Calculated properties

Mg2PdTe2 (space group I-42d) by r2SCAN => unit cell volume 471.6 Å³, number of formula units Z 4
monoclinic yttrium oxytungstate by r2SCAN => unit cell volume (36 atoms) 447.8 Å³, volume per atom 12.44 Å³
AlLa2O6Ru (space group P4/mmm) by PBEsol => unit cell volume (Z = 1) 114.2 Å³, volume per atom 11.42 Å³
Al2B2N3P (space group P3m1) by PET-OMat-S (machine-learned potential) => unit cell volume 79.63 Å³, number of formula units Z 1, volume per atom 9.954 Å³
MnBO3 (space group R-3) by HSE06 => unit cell volume (hexagonal axes) 273.3 Å³, number of formula units Z 6, volume per atom 9.110 Å³
CoPtRu2Si8 (space group R3m) by PET-OMat-S (machine-learned potential) => unit cell volume (hexagonal axes, 36 atoms) 535.7 Å³
Hf3N5Sc (space group Cm) by r2SCAN => unit cell volume (Z = 2) 231.7 Å³
FeRuV2 (space group P4/mmm) by PBEsol => unit cell volume (4 atoms) 49.32 Å³
Li2MgNi3N3 (space group P-62m) by r2SCAN => unit cell volume (9 atoms) 117.3 Å³, volume per atom 13.03 Å³
wolframite-type manganese molybdate by PBE0 => unit cell volume 137.4 Å³, number of atoms in the cell 12
2H-AgGaO2 (space group P63/mmc) by PBEsol => unit cell volume (Z = 2) 95.44 Å³
cubic K2SnCl6 (space group Fm-3m) by r2SCAN => unit cell volume (36 atoms) 1006 Å³
Bi2FeHf3Zr3 (space group P-62m) by AM05 => unit cell volume (Z = 1) 189.4 Å³, volume per atom 21.05 Å³
Cl6GeK2Zn (space group R3) by PET-OMAD-S (machine-learned potential) => unit cell volume (hexagonal axes, 30 atoms) 919.0 Å³, volume per atom 30.63 Å³
ordered Sn0.5Si0.5O2 (space group Pc) by r2SCAN => unit cell volume 205.9 Å³, number of atoms in the cell 12
Bi4Se7Sn (space group P-3m1) by rVV10 => unit cell volume (12 atoms) 356.2 Å³, volume per atom 29.68 Å³